- Ca$_2$Nd$_2$O$_3$N [R-3m]: DFT-r2SCAN unit cell volume (hexagonal axes) 365.3 Å³, number of formula units Z 3
- Mg$_2$NiO$_4$ [P4$_1$22]: DFT-r2SCAN cell volume V 278.3 Å³, number of formula units Z 4, volume per atom 9.940 Å³
- CsRbPtBi$_2$ [Cmcm]: DFT-PBEsol unit cell volume 753.2 Å³, number of formula units Z 4, volume per atom 37.66 Å³
- LaB2 [P6/mmm]: DFT-r2SCAN conventional cell volume (3 atoms) 41.49 Å³, volume per atom 13.83 Å³
- Zr$_6$CoInSb [P-62m]: MACE-MPA-0 (machine-learned potential) unit-cell volume 384.2 Å³, number of atoms in the cell 18
- Cd$_2$P$_5$ [F-43m]: DFT-r2SCAN volume of the conventional unit cell 1239 Å³, number of formula units Z 8
- V$_3$In [P4/mmm]: HISS volume of the unit cell 59.16 Å³, number of formula units Z 1
- CTGS (Ca$_3$Ga$_3$TaSi$_2$O$_{14}$): r²SCANh volume of the unit cell 281.8 Å³, number of formula units Z 1, volume per atom 12.25 Å³
- Fe$_3$PtNi$_3$ [I4mm]: PET-OMat-S (machine-learned potential) (remark: doubtful: it relaxed to a cell whose proportions differ from the given one's by over 8%) cell volume (14 atoms) 168.4 Å³
- Zr$_5$Se$_4$ [I4/m]: DFT-HSE06 cell volume 394.4 Å³, number of formula units Z 2, volume per atom 21.91 Å³
- Pb$_2$ZrTiN$_4$ [P4mm]: DFT-r2SCAN unit cell volume 123.4 Å³, number of atoms in the cell 8
- Cu2BrCl [P-4m2]: GFN1-xTB (tight binding) unit-cell volume 90.31 Å³, number of formula units Z 1
- ZrTiGe [P4/nmm]: r²SCAN+SOC unit cell volume 108.7 Å³, number of atoms in the cell 6
- CeNiTl [P-62m]: DFT-r2SCAN cell volume (9 atoms) 195.8 Å³, volume per atom 21.75 Å³
- BaAl2ZrO6 [P4/mmm]: DFT-PBEsol unit cell volume (10 atoms) 103.9 Å³, volume per atom 10.39 Å³
- millerite (NiS) [R3m]: PET-OMat-S (machine-learned potential) unit cell volume (hexagonal axes, 18 atoms) 247.8 Å³
- In4Bi2Se9 [P-1]: MACE-MPA-0+D3(BJ) (machine-learned potential) cell volume 392.6 Å³, number of atoms in the cell 15
- Rh$_2$InSn$_2$ [Pmmn]: DFT-r2SCAN cell volume (10 atoms) 194.0 Å³
- Ca$_3$Au$_7$Ga$_4$ [C2/m]: DFT-r2SCAN unit-cell volume 556.9 Å³, number of atoms in the cell 28
- CdZn$_3$S$_4$ [P-43m]: DFT-r2SCAN volume of the unit cell 167.4 Å³, number of formula units Z 1, volume per atom 20.93 Å³
- Hf$_5$SnSb$_2$ [I4/mcm]: DFT-PBEsol volume of the conventional unit cell 671.8 Å³, number of atoms in the cell 32
- YTlO$_3$ [R32]: DFT-PBEsol volume of the conventional unit cell (hexagonal axes) 433.7 Å³, number of formula units Z 6, volume per atom 14.46 Å³
- SrZn$_2$Ge$_2$O$_7$ [Pmn2$_1$]: DFT-r2SCAN volume of the unit cell 338.9 Å³, number of formula units Z 2
- Al$_3$SbTe$_6$ [P31m]: r²SCAN+rVV10 volume of the unit cell (10 atoms) 338.1 Å³, volume per atom 33.81 Å³